Calculations on Cl<sub>O</sub> in Sr<sub>3</sub>CaO<sub>4</sub> (Cmmm) (4h site at (0.26, 0, 0.5)) with r2SCAN with HSE06 band edges yield an ε(1+/0) − E<sub>v</sub> of 4.79 eV and a donor ionization energy (1+/0) of 0.02 eV.
With hybrid DFT (HSE06), we obtain for F<sub>Se</sub> in BaLaAuTeSe<sub>2</sub> (Cmcm) an ε(1+/1-) − E<sub>v</sub> of 1.25 eV and an E<sub>c</sub> − ε(1+/1-) of 0.51 eV.
With r2SCAN with HSE06 band edges, we obtain for Ti<sub>i</sub> in Ti<sub>3</sub>Sn<sub>7</sub>O<sub>20</sub> (Cmmm) (remark: further charges may be stable) an ε(4+/3+) − E<sub>v</sub> of 2.31 eV, an E<sub>c</sub> − ε(4+/3+) of 1.40 eV, an ε(3+/2+) − E<sub>v</sub> of 2.76 eV and an E<sub>c</sub> − ε(3+/2+) of 0.94 eV.
Calculations on interstitial O in Sn(SeO3)2 (P21/c) with r2SCAN with HSE06 band edges yield an ε(2+/0) − E<sub>v</sub> of 0.27 eV, an E<sub>c</sub> − ε(2+/0) of 4.68 eV, an ε(0/2-) − E<sub>v</sub> of 3.41 eV and an E<sub>c</sub> − ε(0/2-) of 1.54 eV.
With r2SCAN with HSE06 band edges, we obtain for Se vacancy in LaCuSe2 (P21/c) (site 4e at 0.41 0.11 0.72) (remark: further charges may be stable) an ε(2+/0) − E<sub>v</sub> of 0.93 eV and an E<sub>c</sub> − ε(2+/0) of 0.80 eV.
With PBE0, we obtain for a N<sub>B</sub>-V<sub>B</sub> pair in h-boron nitride (P6<sub>3</sub>/mmc) an ε(1+/0) − E<sub>v</sub> of 2.24 eV, an acceptor ionization energy (0/1-) of 3.70 eV and an ε(1-/2-) − E<sub>v</sub> of 4.29 eV.
With hybrid DFT (HSE06), we obtain for Ag<sub>Mg</sub> in AgMg<sub>2</sub>InSe<sub>4</sub> (Cm) (crystallographic site 2a located at 0.23, 0, 0.58) (remark: further charges may be stable) an acceptor ionization energy (0/1-) of 0.36 eV and an E<sub>c</sub> − ε(0/1-) of 0.80 eV.
Calculations on O<sub>i</sub> in BaSrO<sub>2</sub> (R-3m) with r2SCAN with HSE06 band edges yield an ε(0/2-) − E<sub>v</sub> of 2.59 eV and an E<sub>c</sub> − ε(0/2-) of 1.41 eV.
Calculations on F<sub>O</sub> in orthorhombic strontium hafnate (Pnma) (multiplicity 4, Wyckoff letter c, fractional position 0.48, 0.25, 0.57) with hybrid DFT (HSE06) yield an ε(1+/0) − E<sub>v</sub> of 5.85 eV and a donor ionization energy (1+/0) of 0.01 eV.
Calculations on O<sub>N</sub> in Ca<sub>2</sub>GeSiN<sub>4</sub> (I-4) with r2SCAN with HSE06 band edges yield an ε(1+/1-) − E<sub>v</sub> of 3.18 eV and an E<sub>c</sub> − ε(1+/1-) of 1.83 eV.
Calculations on interstitial O in BaCO3 (Pmmn) with hybrid DFT (HSE06) (remark: further charges may be stable) yield an acceptor ionization energy (0/1-) of 2.22 eV, an E<sub>c</sub> − ε(0/1-) of 4.25 eV, an ε(1-/2-) − E<sub>v</sub> of 2.23 eV and an E<sub>c</sub> − ε(1-/2-) of 4.24 eV.
Calculations on Se<sub>i</sub> in zinc selenide with hybrid DFT (HSE06) yield an ε(1+/0) − E<sub>v</sub> of 0.49 eV and a donor ionization energy (1+/0) of 1.92 eV.